DFT results

cubic Laves phase Cr₂Nb (+1.2% (001) biaxial strain) was studied in PBEsol, where its DOS within ~0.2 eV of EF equals 1.083 states/eV per atom, its strain energy per atom equals 2.991 meV/atom and its average in-plane normal stress (+ tensile, − compressive) equals 2.907 GPa.
cubic ZrSi in #216 (12 GPa) was studied in PBE+SOC (remark: doubtful: the average over energy may be far from the value at the Fermi level itself, and can even change the other way), where its DOS within ~0.2 eV of EF equals 0.653 states/eV per atom.
Within PBE+D3(BJ), CdO in Fm-3m (-0.75% biaxial strain in the (111) plane) (remark: doubtful) is found to have a DOS within ~0.2 eV of EF of 0.044 states/eV per atom.
B2 ZrRu in Pm-3m was studied in WC, where its DOS within ~0.2 eV of EF equals 0.301 states/eV per atom.
orthorhombic WGeSi in #43 (fixed TiGeSi cell) was studied in LDA, where its DOS within ~0.2 eV of EF equals 0.321 states/eV per atom.
rhombohedral Zn₂CuIrSc₄ in #166 was studied in r2SCAN+SOC, where its DOS within ~0.2 eV of EF equals 0.484 states/eV per atom.
trigonal Nb₄Si₂CN in #164 (fixed Nb₄Al₂CN cell) was studied in PBE, where its DOS within ~0.2 eV of EF equals 0.571 states/eV per atom.
hexagonal ZrC₂ in #191 (fixed ZrB₂ cell) was studied in r2SCAN, where its DOS within ~0.2 eV of EF equals 0.307 states/eV per atom, its mean carrier speed at the Fermi energy equals 8.363 10⁵ m/s, its ħω_p (directional average) equals 8.014 eV, its ωp (basal plane) equals 8.469 eV, its free-carrier plasma energy in the c direction equals 7.018 eV and its ρ × λ (directional average) equals 7.284 10⁻¹⁶ Ω m².
Within LAK, cubic YB₆ in #221 (+1.5% (001) biaxial strain) is found to have a DOS within ~0.2 eV of EF of 0.121 states/eV per atom.
orthorhombic BaSi in #63 (fixed SrSi cell) was studied in r2SCAN (remark: doubtful), where its DOS within ~0.2 eV of EF equals 0.138 states/eV per atom.
Hf2Au in I4/mmm (+0.8% biaxial strain in the (001) plane) was studied in r2SCAN, where its DOS within ~0.2 eV of EF equals 0.324 states/eV per atom, its mean carrier speed at the Fermi energy equals 5.231 10⁵ m/s, its ħω_p (directional average) equals 3.732 eV, its ωp (basal plane) equals 4.011 eV, its free-carrier plasma energy in the c direction equals 3.098 eV and its ρ × λ (directional average) equals 22.43 10⁻¹⁶ Ω m².
tetragonal ZrTiC₂ in #141 was studied in WC, where its DOS within ~0.2 eV of EF equals 0.151 states/eV per atom.
WMoSi in F-43m (on the lattice of WRuSi) was studied in RPBE, where its DOS within ~0.2 eV of EF equals 0.712 states/eV per atom and its mean carrier speed at the Fermi energy equals 5.151 10⁵ m/s.
trigonal WGeC₂ in #156 was studied in PBEsol, where its DOS within ~0.2 eV of EF equals 0.230 states/eV per atom, its mean carrier speed at the Fermi energy equals 5.344 10⁵ m/s, its Voigt–Reuss–Hill shear modulus equals 95.29 GPa, its aggregate Young's modulus Y (VRH) equals 247.7 GPa, its C11 equals 354.1 GPa and its C12 equals 124.5 GPa.
Within PBEsol, B2 MgLi in #221 is found to have a DOS within ~0.2 eV of EF of 0.413 states/eV per atom, a ħω_p (directional average) of 7.031 eV and a ρ × λ (directional average) of 9.741 10⁻¹⁶ Ω m².
Within LDA, a 2D form of TaSe₂ is found to have a DOS within ~0.2 eV of EF of 0.817 states/eV per atom.
Within r2SCAN, D023 ZrAl3 in I4/mmm (+4.5% biaxial strain in the (001) plane) is found to have a DOS within ~0.2 eV of EF of 0.304 states/eV per atom, a strain energy per atom of 51.95 meV/atom and an average in-plane normal stress (+ tensile, − compressive) of 9.784 GPa.
Within RPBE, body-centered cubic Nb (15 GPa) is found to have a DOS within ~0.2 eV of EF of 1.352 states/eV per atom and a mean carrier speed at the Fermi energy of 6.173 10⁵ m/s.
Within PBE+D3(BJ), a sheet of HfSTe (two layers, turned 180°, Te over Hf) is found to have a DOS within ~0.2 eV of EF of 0.220 states/eV per atom and a bilayer binding energy of 0.378 J/m².
hexagonal NiBi in #194 (fixed BiPd cell) was studied in PBEsol, where its DOS within ~0.2 eV of EF equals 0.779 states/eV per atom, its mean carrier speed at the Fermi energy equals 5.215 10⁵ m/s and its largest on-site spin moment equals 0.000 μB.
L21 AlRu₂Nb was studied in PBEsol, where its DOS within ~0.2 eV of EF equals 0.082 states/eV per atom, its Voigt–Reuss–Hill shear modulus equals 126.1 GPa, its aggregate Young's modulus Y (VRH) equals 324.0 GPa, its C11 equals 431.7 GPa, its C12 equals 160.2 GPa and its C44 equals 120.0 GPa.
Within WC, hcp La in #194 is found to have a DOS within ~0.2 eV of EF of 1.883 states/eV per atom.
Within PBEsol, tetragonal GaMoAs in #107 ((110) biaxial strain, ε∥ = +1.6%, ε⊥ = 0) is found to have a DOS within ~0.2 eV of EF of 0.244 states/eV per atom, a mean carrier speed at the Fermi energy of 3.554 10⁵ m/s, a strain energy per atom of 9.394 meV/atom and an average in-plane normal stress (+ tensile, − compressive) of 5.996 GPa.
tetragonal VW₂Ti₂N₅ in #107 was studied in PBEsol, where its DOS within ~0.2 eV of EF equals 0.483 states/eV per atom.